Simulation summary

With r²SCAN+rVV10, we obtain for C₁₂H₁₂Cl₂GaN [P2₁] an energy above hull of 158 meV/atom, a cohesive energy of 4.85 eV/atom and a density of 1.68 g/cm³.

Calculations on the Nb-Zn compound Nb₃Zn₂ [I4/mmm] with HSE06 hybrid DFT (remark: doubtful: it includes the strain energy of another functional's geometry) yield a formation energy of 0.05 eV/atom.

With a fit to the RPA's screening (on r²SCAN's bands), we obtain for Bi₃ScO₆ (bismuth scandium oxide) [Ia3̄] an inverse range of the screening of 1.29 Å⁻¹.

Calculations on the Ni-Ga-Sn compound Ni₃GaSn₅ [C2/m] with r2SCAN meta-GGA yield a formation energy of -0.07 eV/atom.

Calculations on the Li-Pd compound Li₁₅Pd₄ [I4̄3d] with r2SCAN meta-GGA yield an elastic constant (C11) of 43.3 GPa, an elastic constant (C12) of 23.8 GPa and an elastic constant (C44) of 17.1 GPa.

Calculations on the Ba-La-Zn compound BaLaZn₄ [P6/mmm] with r2SCAN meta-GGA yield a states at the Fermi level per eV per atom of its element (Ba 5d) of 1.20, a states at the Fermi level per eV per atom of its element (La 5d) of 1.60, a states at the Fermi level per eV per atom of its element (La 4f) of 0.25 and a states at the Fermi level per eV per atom of its element (Zn 3d) of 0.008.

Calculations on a v_Si center in AgAlSiSe₄ [I4̄] (in the growth that favours it most) with r²SCAN+rVV10 with HSE06 band edges (remark: further charges may be stable) yield a formation energy with Fermi level in mid gap of 2.29 eV.

With r²SCAN+rVV10, we obtain for C₁₂H₂₀O₄ [P2₁] a distance to the next valence band of 0.18 eV.